Calculated properties

[PBE+D3(BJ)] CuKH2O2 [#5]: unit cell volume (Z = 2) = 169.5 Å³
[Stillinger-Weber (force field)] Zn3CdS3Se [#8]: unit cell volume = 348.8 Å³, number of formula units Z = 2
[r²SCAN] 6R-CaGe2 [#166]: unit cell volume (hexagonal axes) = 420.8 Å³, number of atoms in the cell = 18, volume per atom = 23.38 Å³
[SevenNet-l3i5 (machine-learned potential)] Pb2ZrTiO6 [P4/mmm]: unit cell volume (10 atoms) = 137.0 Å³
[r²SCAN] zinc-blende CdSe [F-43m]: unit cell volume = 230.7 Å³, number of atoms in the cell = 8, volume per atom = 28.84 Å³
[r2SCAN+U] Fe7CuO12 [#5]: unit cell volume = 432.4 Å³, number of formula units Z = 2
[r²SCAN] Ni5Mg2B2 [#166]: unit cell volume (hexagonal axes) = 601.0 Å³, number of atoms in the cell = 54
[PET-OMat-S (machine-learned potential)] NbWO5 [I4mm]: unit cell volume = 269.9 Å³, number of atoms in the cell = 14, volume per atom = 19.28 Å³
[GAM] Ta2O5 [#59]: unit cell volume = 199.1 Å³, number of formula units Z = 2
[r2SCAN+U] Li2CrVO4 [P2/m]: unit cell volume = 70.72 Å³, number of formula units Z = 1, volume per atom = 8.840 Å³
[PBEsol] SiGe11 [P3m1]: unit cell volume = 270.3 Å³, number of atoms in the cell = 12
[HSE06+D3] Cd3MgI8 [#186]: unit cell volume (24 atoms) = 809.3 Å³, volume per atom = 33.72 Å³
[PET-OMat-S (machine-learned potential)] Al5Cu4Pt [#12]: unit cell volume (20 atoms) = 288.5 Å³
[PBEsol] Pd2MgY [#225]: unit cell volume = 295.7 Å³, number of atoms in the cell = 16
[r²SCAN] TaNi2ScO6 [#146]: unit cell volume (hexagonal axes) = 323.1 Å³, number of formula units Z = 3
[PBEsol] AuNa [#194]: unit cell volume (Z = 6) = 252.4 Å³